Computed values

r²SCAN+rVV10 run on CuInTe2 (Pmn21) finished: permittivity at 633 nm (ε1) = 6.5, permittivity at 633 nm (ε2) = 8.3
r2SCAN run on InRh4Sc3 (R-3m) finished: permittivity at 633 nm (ε1) = -3.2, permittivity at 633 nm (ε2) = 12
r2SCAN run on Nb4Sb2Si (I4/mcm) finished: permittivity at 633 nm (ε1) = 6.0, permittivity at 633 nm (ε2) = 23
r2SCAN run on Mg4Pd5Bi (P4/mmm) finished: permittivity at 633 nm (ε1) = -11, permittivity at 633 nm (ε2) = 13
r2SCAN run on CNiZr2 (Cmcm) finished: permittivity at 633 nm (ε1) = 7.4, permittivity at 633 nm (ε2) = 20
r2SCAN run on MgPtSr2 (Cmcm) finished: permittivity at 633 nm (ε1) = -6.9, permittivity at 633 nm (ε2) = 9.5
r2SCAN run on americium oxychloride (AmOCl) (P4/nmm) finished: permittivity at 633 nm (ε1) = 4.2, permittivity at 633 nm (ε2) = 0.15
r2SCAN run on CaLa3Mg4 (Pmmm) finished: permittivity at 633 nm (ε1) = -7.0, permittivity at 633 nm (ε2) = 16
r²SCAN+rVV10 run on AlIrSr2 (R3m) finished: permittivity at 633 nm (ε1) = 0.94, permittivity at 633 nm (ε2) = 12
r2SCAN run on Mg3RhPt2 (P-3m1) finished: permittivity at 633 nm (ε1) = -12, permittivity at 633 nm (ε2) = 19
r2SCAN run on La2Pt3Si4Ta (P-4m2) finished: permittivity at 633 nm (ε1) = 2.5, permittivity at 633 nm (ε2) = 20
r2SCAN run on Ba3Cu2Ga3 (C2/m) finished: permittivity at 633 nm (ε1) = -5.9, permittivity at 633 nm (ε2) = 14
r2SCAN run on Si3Ti3V2 (P63/mcm) finished: permittivity at 633 nm (ε1) = -1.7, permittivity at 633 nm (ε2) = 24
r2SCAN run on Ba2Cu6PdPt (R-3m) finished: permittivity at 633 nm (ε1) = -8.2, permittivity at 633 nm (ε2) = 20
r2SCAN run on Au2Ca3Sr (Pmc21) finished: permittivity at 633 nm (ε1) = -11, permittivity at 633 nm (ε2) = 12
r2SCAN run on CaLaIrCu (Amm2) finished: permittivity at 633 nm (ε1) = 3.2, permittivity at 633 nm (ε2) = 19
r2SCAN run on B2VW (Amm2) finished: permittivity at 633 nm (ε1) = -0.63, permittivity at 633 nm (ε2) = 21
r2SCAN run on CrIrRhV (Pmmm) finished: permittivity at 633 nm (ε1) = -3.5, permittivity at 633 nm (ε2) = 40
r2SCAN run on CuRhScZn (I-4m2) finished: permittivity at 633 nm (ε1) = 0.92, permittivity at 633 nm (ε2) = 17
r2SCAN run on Sc2NiPdC (P4/mmm) finished: permittivity at 633 nm (ε1) = -1.0, permittivity at 633 nm (ε2) = 15
r2SCAN run on Ti3Ru4Ge (Pmmm) finished: permittivity at 633 nm (ε1) = 24, permittivity at 633 nm (ε2) = 35
r2SCAN run on Ga4Mg4Zn3 (P2/m) finished: permittivity at 633 nm (ε1) = -12, permittivity at 633 nm (ε2) = 29
r2SCAN run on BNiTa4 (P4/mcc) finished: permittivity at 633 nm (ε1) = -1.1, permittivity at 633 nm (ε2) = 23
r2SCAN run on AlGaIr2 (Fm-3m) finished: permittivity at 633 nm (ε1) = 3.0, permittivity at 633 nm (ε2) = 16